Computed values

Calculations on LaBS3 (space group Pna21) with r²SCAN yield a vibrational entropy (50 K) of 14.0 J/(mol K), a vibrational entropy (100 K) of 44.0 J/(mol K), a vibrational entropy (200 K) of 96.0 J/(mol K), a vibrational entropy (298 K) of 134.5 J/(mol K), a vibrational entropy (600 K) of 212.0 J/(mol K) and a vibrational entropy (1000 K) of 273.0 J/(mol K).

With r²SCAN, we obtain for Na2Sb4O7 (space group C2/c) a vibrational entropy (50 K) of 40 J/(mol K), a vibrational entropy (100 K) of 109 J/(mol K), a vibrational entropy (200 K) of 233 J/(mol K), a vibrational entropy (298 K) of 330 J/(mol K), a vibrational entropy (600 K) of 532 J/(mol K) and a vibrational entropy (1000 K) of 692 J/(mol K).

Calculations on Au1 La1 (space group Pnma, #62) with r²SCAN yield a vibrational entropy (50 K) of 22.4 J/(mol K), a vibrational entropy (100 K) of 50.0 J/(mol K), a vibrational entropy (200 K) of 82.4 J/(mol K), a vibrational entropy (298 K) of 102.0 J/(mol K), a vibrational entropy (600 K) of 136.6 J/(mol K) and a vibrational entropy (1000 K) of 162.0 J/(mol K).

With r²SCAN, we obtain for Ba2Cd(BO3)2 (space group C2/m) a vibrational entropy (50 K) of 24 J/(mol K), a vibrational entropy (100 K) of 78 J/(mol K), a vibrational entropy (200 K) of 173 J/(mol K), a vibrational entropy (298 K) of 244 J/(mol K), a vibrational entropy (600 K) of 397 J/(mol K) and a vibrational entropy (1000 K) of 526 J/(mol K).

Calculations on Ga1 Nb1 O6 Sr2 (space group C2/m, #12) with r²SCAN yield a vibrational entropy (50 K) of 14 J/(mol K), a vibrational entropy (100 K) of 57 J/(mol K), a vibrational entropy (200 K) of 147 J/(mol K), a vibrational entropy (298 K) of 220 J/(mol K), a vibrational entropy (600 K) of 374 J/(mol K) and a vibrational entropy (1000 K) of 496 J/(mol K).

With r²SCAN, we obtain for Ge1 Sb1 Zr1 (space group P4/nmm, #129) a vibrational entropy (50 K) of 8.7 J/(mol K), a vibrational entropy (100 K) of 34.2 J/(mol K), a vibrational entropy (200 K) of 76.2 J/(mol K), a vibrational entropy (298 K) of 104.1 J/(mol K), a vibrational entropy (600 K) of 155.1 J/(mol K) and a vibrational entropy (1000 K) of 193.2 J/(mol K).

With r²SCAN, we obtain for CuZnW2O8 (space group P1) a vibrational entropy (50 K) of 17 J/(mol K), a vibrational entropy (100 K) of 60 J/(mol K), a vibrational entropy (200 K) of 152 J/(mol K), a vibrational entropy (298 K) of 233 J/(mol K), a vibrational entropy (600 K) of 408 J/(mol K) and a vibrational entropy (1000 K) of 553 J/(mol K).

With r²SCAN, we obtain for Mn5GaSe8 (space group F-43m) a vibrational entropy (50 K) of 66 J/(mol K), a vibrational entropy (100 K) of 193 J/(mol K), a vibrational entropy (200 K) of 391 J/(mol K), a vibrational entropy (298 K) of 519 J/(mol K), a vibrational entropy (600 K) of 759 J/(mol K) and a vibrational entropy (1000 K) of 935 J/(mol K).